Na2InGaSe4 in I-4 was studied in HISS, where its theoretical energy band gap equals 2.96 eV.
Within PBEsol, rhombohedral CdZn₅S₆ in R3 is found to have an atomic volume of 20.0 A^3/atom.
Within HSE06, Nb at the Si position (Nb_{Si}) in hafnium-silicon-oxygen glass (16.7 at.% Hf, 16.7 at.% Si and 66.7 at.% O) (mean over sites) (remark: this method missed its lab check; a learned potential made the glass) is found to have a vertical defect level above Ev, charge state +1 to 0 of 5.27 eV, an energy separation from the vertical +1 → 0 level up to the conduction band edge of 0.67 eV, a vertical defect level above Ev, charge state 0 to +1 of 2.40 eV, an energy separation from the vertical 0 → +1 level up to the conduction band edge of 3.54 eV, a vertical defect level above Ev, charge state -1 to 0 of 2.76 eV and an energy separation from the vertical -1 → 0 level up to the conduction band edge of 3.18 eV.
Within r2SCAN+U, trigonal TlPu₂I₆ in P-31m is found to have a dNN(Pu–I) of 3.18 Å and a dNN(Tl–I) of 3.52 Å.
cubic Ag₃Bi₄O₁₂ in Im-3 was studied in r2SCAN, where its formation enthalpy equals -0.71 eV per atom.
C at the As position (C_{As}) in monoclinic AuGeAs in C2 was studied in HSE06, where its acceptor ionization energy (0/-1) equals 0.00 eV and its acceptor level (0/-1) below Ec equals 0.45 eV.
Within r2SCAN, monoclinic Ga₅AlP₂Sb₄ in C2 (-1.6% biaxial strain in the (001) plane) is found to have a hole effective mass (harmonic mean over directions) of 0.155 m₀, an E(ε) − E(0) of 4.713 meV per atom and an average in-plane normal stress (+ tensile, − compressive) of -1.821 GPa.
Within PBEsol, trigonal RbNaZn₂As₂ in P-3m1 (on the lattice of RbNaZn2P2) (remark: doubtful) is found to have an average high-frequency dielectric constant of 10.71 and a static refractive index n(0) averaged over directions of 3.272.